Calculated properties

According to PBEsol, Sc2GaN3 (I4/mmm) has a G$_{H}$ of 145.3 GPa, a Young's modulus E in the Hill approximation of 354.6 GPa, a c$_{11}$ of 421.7 GPa, a c$_{12}$ of 69.08 GPa and a c$_{13}$ of 137.1 GPa.

At the PBE level, orthorhombic Ba1 Ca1 Sn2 (Pmmn, No. 59) shows a ΔH$_{f}$ of -0.67 eV/atom.

At the r²SCAN+rVV10 level, orthorhombic Al1 O4 V1 (Cmm2, No. 35) shows a mass per unit volume of 4.21 g/cc, an E$_{compound}$ − E$_{competing}$ phases of 27 meV/atom and an E$_{coh}$ of 6.21 eV/atom.

According to r²SCAN+rVV10, tetragonal C1 K2 N2 (I4/mmm, No. 139) has a theoretical band gap of 3.33 eV.

According to r2SCAN, monoclinic Al1 Cu1 Ir2 Tb2 (C2/m, No. 12) has an E$_{compound}$ − E$_{competing}$ phases of 44 meV/atom and a density of states at the Fermi energy of 0.43 per eV per atom.

According to MACE-MPA-0+D3(BJ) (machine-learned potential), monoclinic Pt1 S4 Zr1 (P2/m, No. 10) (uniaxial [010] strain of -1.2%) has a V/N of 20.2 A^3/atom.

According to r2SCAN, K2Zn3O4 (C2/c) has a proportion of the phonon thermal conductivity due to interband tunnelling at 300 K in r2SCAN of 14 %, a mean relative phonon linewidth at 300 K (r2SCAN) of 2.7 %, a maximum directional lattice thermal conductivity at 300 K from the Boltzmann transport equation with r2SCAN of 3.55 W/(m K), a phonon mean free path at which the normalized cumulative κ$_{L}$ reaches 0.5 (BTE with r2SCAN, T = 300 K) of 14.8 nm, an isotopically pure average lattice thermal conductivity at 300 K (r2SCAN, BTE) of 2.68 W/(m K) and a τ$_{4ph}$⁻¹/τ$_{tot}$⁻¹ for heat-carrying modes (r2SCAN-BTE, T = 300 K) of 9 %.

At the TASK level, wurtsalt ZnZrN$_{2}$ shows a TASK-calculated energy separation between the lowest direct gap and the fundamental gap of 0.65 eV.

According to r2SCAN, cubic Al2 Co1 (Fm$\bar{3}$m, No. 225) has a net magnetization of 0.00 μ_B/atom.

According to HSE06, monoclinic Li1 O8 Sb3 (P2, No. 3) has a net magnetization of 0.00 μ_B/atom.

Experiment gives MgH2 (P42/mnm) a cohesive energy of 658.3 kJ/mol (298 K). Experiment gives MgH2 (β, rutile type, P42/mnm) a density of 1.42 g/cm³ (calculated from unit cell). At the r2SCAN level, cotunnite-type MgH$_{2}$ shows a mass per unit volume of 1.79 g/cc, an E$_{compound}$ − E$_{competing}$ phases of 95 meV/atom and an E$_{coh}$ of 2.30 eV/atom.

According to r2SCAN, tetragonal Ce1 Ir1 N1 (P4$_{2}$/mmc, No. 131) has a V/N of 17.3 A^3/atom.

According to PET-OMAD-S (machine-learned potential), hexagonal La1 Zn5 (P6/mmm, No. 191) has a G$_{H}$ of 38.69 GPa, a Young's modulus E in the Hill approximation of 99.59 GPa, a c$_{11}$ of 118.0 GPa, a c$_{12}$ of 55.44 GPa, a c$_{13}$ of 54.80 GPa and a c$_{33}$ of 137.3 GPa.

At the r²SCAN+rVV10 level, cubic Li1 Pt1 Tl1 Zr1 (F$\bar{4}$3m, No. 216) shows a static dielectric constant κ of 25.6.

At the phonons alone in r²SCAN, at 300 K level, GaHf2SbTe2 (P-4m2) shows an electron mean free path λ (300 K) of 22.3 nm.

At the r²SCAN+U level, monoclinic La2 Ni2 O7 Sr2 (C2/m, No. 12) shows a net magnetization of 0.00 μ_B/atom.

According to r2SCAN, hexagonal B2 Sr1 (P6/mmm, No. 191) has a DOS near E$_{F}$ (about ±0.2 eV) of 0.447 states/eV per atom, a mean Fermi velocity ⟨v$_{F}$⟩ of 4.225 10⁵ m/s, an isotropically averaged Drude plasma energy of 4.304 eV, an in-plane Drude plasma frequency of 4.836 eV, a c-axis Drude plasma frequency of 2.967 eV and a ρ × λ (directional average) of 13.27 10⁻¹⁶ Ω m².

At the PBE level, tetragonal As4 Mo5 Ni4 (I4/m, No. 87) (spin-unpolarized) shows a V/N of 14.0 A^3/atom.

According to PBEsol, tetragonal Fe2 La1 P2 (I4/mmm, No. 139) has a c$_{33}$ of 132.0 GPa, a c$_{44}$ of 93.94 GPa, a polycrystalline Poisson's ratio ν (Hill average) of 0.240, a v$_{L}$ (polycrystal) of 6.045 km/s, a shear sound speed (polycrystalline) of 3.537 km/s and a θ$_{D}$ from the mean sound velocity of 470.5 K.

At the PBEsol level, cubic Br3 F1 K4 (Pm$\bar{3}$m, No. 221) shows a theoretical band gap of 4.22 eV.

According to r²SCAN+rVV10, tetragonal Cu1 K5 O2 S1 (P4/mmm, No. 123) has a K$_{0}$ of 30 GPa.

At the r²SCAN+rVV10 level, orthorhombic Cl1 P1 Si1 (Pmn2$_{1}$, No. 31) shows an effective hole mass m$_{h}$* along the direction of largest mass of 2.84 m0, a separation ΔE between the top valence band and the next lower band at the hole band edge of 0.08 eV, a closest approach in energy of the next band to the lowest conduction band in the vicinity of the CBM of 1.27 eV, a minimum VB1–VB2 splitting over states near the VBM of 0.00 eV and a limited conduction-band density-of-states mass of 0.62 m0.

According to PBE, tetragonal La1 Mn1 Si1 (P4/nmm, No. 129) has a ΔH$_{f}$ of -0.48 eV/atom.

At the r2SCAN level, tetragonal Li1 N1 V1 (P4/nmm, No. 129) shows a largest site-resolved magnetic moment of 0.63 Bohr magnetons, a saturation magnetization of 0.00 T, an absolute spin polarisation at the Fermi level of 0.0 % and a FM stabilisation energy against the most favourable competing order of -24 meV per magnetic atom.

According to PBE, CaF2-type PtGa$_{2}$ has a lowest Γ-point phonon frequency excluding acoustic modes (imaginary reported as negative) of 155.5 cm-1.

At the r2SCAN level, cubic F6 Ra2 Zn1 (Fm$\bar{3}$m, No. 225) shows a ΔH$_{f}$ of -3.57 eV/atom.

At the PET-OMAD, harmonic (on a structure that the potential relaxed and DFT didn't) level, hexagonal As1 Ba2 K2 Sb1 (P$\bar{6}$m2, No. 187) (element: Ba) shows a minimum optical mode frequency at Γ from a machine-learning force field (MLFF, imaginary modes negative) of 48 cm-1, an ω$_{max}$(Γ) (MLIP, no LO-TO splitting) of 135 cm-1, a lowest vibrational wavenumber among modes that double the unit cell (machine-learned force field, negative when imaginary) of 28 cm-1, a MLIP minimum phonon frequency ω$_{min}$ (negative if imaginary, otherwise 0) of 0 cm-1, a highest phonon frequency from a machine-learned interatomic potential of 152 cm-1 and a ⟨ω$_{ph}$⟩ (ML potential) of 88 cm-1.

According to r²SCAN+rVV10, orthorhombic Ag1 Bi1 Rb2 (Cmcm, No. 63) has a V/N of 38.6 A^3/atom.

According to r²SCAN+rVV10, orthorhombic Pd1 S1 Sn1 (Pmn2$_{1}$, No. 31) has a V/N of 19.9 A^3/atom.

According to r²SCAN+rVV10, orthorhombic Ba2 Sn1 Te3 (Pmn2$_{1}$, No. 31) has a V/N of 40.3 A^3/atom.

According to PBE, V$_\text{Ni}^{0}$ in cubic Be4 Ni1 Si1 (F$\bar{4}$3m, No. 216) (24-atom cell, chemical potentials of the pure elements) has a formation energy of 2.25 eV.

At the r²SCAN+U level, triclinic Cl1 Co4 O9 P2 (P$\bar{1}$, No. 2) shows a mass per unit volume of 4.06 g/cc and an E$_{compound}$ − E$_{competing}$ phases of 23 meV/atom.